Calculated properties

Pd₃PtCu₄ (Im3̄m, #229) | r²SCAN+SOC | volume of the conventional unit cell (16 atoms): 212.1 Å³ | volume per atom: 13.26 Å³
wurtzite GaAs (P63mc) | HISS | volume of the conventional unit cell: 89.74 Å³ | number of atoms in the cell: 4
La₃Zn₂Sn₂ (Immm, #71) | GGA-PBEsol | volume of the conventional unit cell (14 atoms): 383.7 Å³
V₇Co (Im3̄m, #229) | r²SCAN | volume of the conventional unit cell: 204.6 Å³ | number of formula units Z: 2
Bi₃As₅ (R3m, #160) | GGA-PBEsol | volume of the conventional unit cell (hexagonal axes): 629.2 Å³ | number of formula units Z: 3
Rb₄Cd₂CS₂ (P4/mmm, #123) | GGA-PBE | volume of the conventional unit cell: 283.1 Å³ | number of formula units Z: 1 | volume per atom: 31.45 Å³
AsSeCl (P2₁/m, #11) | MACE-MPA-0+D3(BJ) (machine-learned potential) | volume of the conventional unit cell (6 atoms): 152.5 Å³
Zr₅Sn₃B (P6₃/mcm, #193) | r²SCAN | volume of the conventional unit cell (18 atoms): 369.5 Å³
LaFeCoSi2 (I-4m2) | r²SCAN | volume of the conventional unit cell: 164.0 Å³ | number of formula units Z: 2
Cd₃Mg₂S₄Se (R3m, #160) | GGA-PBE | volume of the conventional unit cell (hexagonal axes): 767.6 Å³ | number of atoms in the cell: 30 | volume per atom: 25.59 Å³
Hf₃NiSi₄ (Pm, #6) | GGA-PBE | volume of the conventional unit cell: 131.3 Å³ | number of formula units Z: 1
BaPtHgGa₂ (I4̄m2, #119) | AM05 | volume of the conventional unit cell: 225.4 Å³ | number of atoms in the cell: 10 | volume per atom: 22.54 Å³
TiVO₄ (P2/c, #13) | r²SCAN+U | volume of the conventional unit cell (12 atoms): 120.4 Å³
Sr₃SnTi₂O₉ (Cmmm, #65) | rigid-ion Morse (force field) | volume of the conventional unit cell: 375.8 Å³ | number of atoms in the cell: 30 | volume per atom: 12.53 Å³
LuBiO3 (Pnma) | r²SCAN+D3(BJ) | volume of the conventional unit cell: 285.1 Å³ | number of formula units Z: 4
Ba₃RuFe₂O₉ (P3̄m1, #164) | GGA-PBEsol | volume of the conventional unit cell (15 atoms): 182.4 Å³ | volume per atom: 12.16 Å³
BaSrZrTiO6 (Pmm2) | TPSS | volume of the conventional unit cell (10 atoms): 136.8 Å³
Nb2AsP (Pc) | GGA-PBEsol | volume of the conventional unit cell: 130.7 Å³ | number of formula units Z: 2
LaPd₃Pt₂ (P6₂22, #180) | r²SCAN | volume of the conventional unit cell (18 atoms): 332.3 Å³ | volume per atom: 18.46 Å³
CsAgO (I4/mmm) | GGA-PBEsol | volume of the conventional unit cell: 630.5 Å³ | number of atoms in the cell: 24 | volume per atom: 26.27 Å³
WMoS₄ (Pm, #6) | PBE+D3(BJ) | volume of the conventional unit cell (6 atoms): 103.7 Å³ | volume per atom: 17.28 Å³
BaSeP2O8 (C2/m) | r²SCAN | volume of the conventional unit cell (24 atoms): 332.0 Å³
Cs₂InGaCl₆ (Fm3̄m, #225) | r²SCAN+rVV10 | volume of the conventional unit cell: 1212 Å³ | number of formula units Z: 4
MgAl2ZrO6 (R32) | GGA-PBE | volume of the conventional unit cell (hexagonal axes, Z = 3): 291.6 Å³ | volume per atom: 9.720 Å³
BaPbZr2O6 (R3) | r²SCAN | volume of the conventional unit cell (hexagonal axes, Z = 3): 442.5 Å³
SiGe₇ (Pmm2, #25) | r²SCAN | volume of the conventional unit cell: 180.2 Å³ | number of atoms in the cell: 8
LaPd2Cu (Cmcm) | GGA-PBE | volume of the conventional unit cell: 308.8 Å³ | number of formula units Z: 4 | volume per atom: 19.30 Å³
orthorhombic IrSi | r²SCAN | volume of the conventional unit cell: 113.0 Å³ | number of atoms in the cell: 8
NaCu₃Ru₄O₁₂ (Im3̄, #204) | r²SCAN+U | volume of the conventional unit cell: 404.4 Å³ | number of atoms in the cell: 40
Cd₂SbCl (R3m, #160) | GGA-PBEsol | volume of the conventional unit cell (hexagonal axes): 387.9 Å³ | number of formula units Z: 3
LiNbO₂ (Cm, #8) | r²SCAN | volume of the conventional unit cell (Z = 6): 236.4 Å³
Cd₄SSe₃ (Pm, #6) | r²SCAN+rVV10 | volume of the conventional unit cell: 221.2 Å³ | number of formula units Z: 1